Calculated properties

formula & symmetry & functional & electronic density of states at the Fermi level N(E$_F$) [per eV per atom] \\
\hline
Mn$_3$Si & Pmm2, #25 & r2SCAN meta-GGA & 0.64 \\
SrMnRhP2 & I-4m2 & r2SCAN meta-GGA & 0.39 \\
BaNiS$_2$ & P4/nmm, #129 & r2SCAN meta-GGA & 0.30 \\
CaMg$_5$Ni$_2$ & Immm, #71 & r2SCAN meta-GGA & 0.57 \\
LaCuGa & P63/mmc & r2SCAN meta-GGA & 0.75 \\
La$_2$CoPtGe$_4$ & Amm2, #38 & r2SCAN meta-GGA & 0.41 \\
HoPdZn & P$\bar{6}$2m, #189 & r2SCAN meta-GGA & 0.68 \\
AgCoSe$_2$ & P2$_1$/m, #11 & r2SCAN meta-GGA & 0.037 \\
Mg2Pt9Au & P4/mmm & r2SCAN meta-GGA & 0.86 \\
Cu$_4$Zn$_4$Al & I4/mmm, #139 & r2SCAN meta-GGA & 0.23 \\
Sc4ZrIn2 & P-1 & r2SCAN meta-GGA & 0.67 \\
Mg$_2$Pt$_4$In$_3$ & Cmce, #64 & r2SCAN meta-GGA & 0.31 \\